With MACE-MPA-0 (machine-learned potential), we obtain for PdCu4Zn5 [P4/mmm] a unit cell volume (10 atoms) of 133.3 Å³.

Calculations on MgPtSi [Pnma] with DFT-r2SCAN yield a cell volume V (12 atoms) of 192.1 Å³ and a volume per atom of 16.01 Å³.

With RPBE, we obtain for Re2P [Pnma] a unit cell volume (Z = 4) of 168.1 Å³.

Calculations on Hf4ZrN5 [R-3m] with DFT-r2SCAN yield a unit cell volume (hexagonal axes) of 350.7 Å³ and a number of formula units Z of 3.

With LAK, we obtain for MoSb [P-6m2] a unit cell volume of 40.89 Å³ and a number of formula units Z of 1.

With DFT-r2SCAN, we obtain for URu2Si2 [I4/mmm] a unit cell volume (10 atoms) of 165.7 Å³.

With rev-vdW-DF2, we obtain for ordered NbS0.75Se0.5Te0.75 [Pm] a unit cell volume of 281.2 Å³, a number of atoms in the cell of 12 and a volume per atom of 23.43 Å³.

Calculations on NbZr2TiN2 [Amm2] with mBEEF yield a cell volume (12 atoms) of 171.9 Å³.

With r2SCAN+rVV10, we obtain for Cr6WSi [Pm-3] a volume of the conventional unit cell of 96.25 Å³, a number of atoms in the cell of 8 and a volume per atom of 12.03 Å³.

With DFT-r2SCAN, we obtain for SrPt2GaGe [P4/nmm] a unit cell volume (Z = 2) of 197.2 Å³.

With PET-OMat-S (machine-learned potential), we obtain for WHfNbO6 [P312] a volume of the conventional unit cell (9 atoms) of 112.9 Å³.

Calculations on Zn2Ru2O5 [P1] with DFT-r2SCAN yield a volume of the conventional unit cell (Z = 6) of 611.8 Å³.